First-principles data

TiPtSSe₃ (Pm)
functional: optB88-vdW
cell volume V: 130.5 Å³
number of atoms in the cell: 6

YInSc₄AlN₇ (Imm2)
functional: PBE
conventional cell volume (Z = 2): 332.7 Å³

Ca2Cu3 (Cmce)
functional: r2SCAN
cell volume V: 395.8 Å³
number of formula units Z: 4
volume per atom: 19.79 Å³

BaAgBi (P6₃/mmc)
functional: RPBE
unit cell volume (Z = 2): 214.3 Å³

CsKO₈Br₂ (R3̄m)
functional: r2SCAN
unit cell volume (hexagonal axes): 663.1 Å³
number of formula units Z: 3

RhCo₂ (P3̄m1)
functional: PBE
volume of the unit cell: 36.73 Å³
number of formula units Z: 1
volume per atom: 12.24 Å³

MgCoPtIn (P4/mmm)
functional: SevenNet-0 (machine-learned potential)
cell volume V: 251.7 Å³
number of atoms in the cell: 16
volume per atom: 15.73 Å³

BAlN₂ (Pca2₁)
functional: PET-MAD-S 1.6 (machine-learned potential)
volume of the conventional unit cell: 125.1 Å³
number of formula units Z: 4

Cd₃Mg₃SSe₅ (Cm)
functional: r2SCAN
unit cell volume (Z = 2): 646.7 Å³

Pt₂NiCu₂Al₅ (Cm)
functional: MACE-MPA-0 (machine-learned potential)
unit cell volume: 293.3 Å³
number of formula units Z: 2
volume per atom: 14.66 Å³

Hf4WN4 (I4/m)
functional: MACE-MPA-0 (machine-learned potential)
unit cell volume (18 atoms): 223.9 Å³

FeCo₈ (I4/mmm)
functional: r2SCAN
volume of the unit cell (18 atoms): 197.3 Å³
volume per atom: 10.96 Å³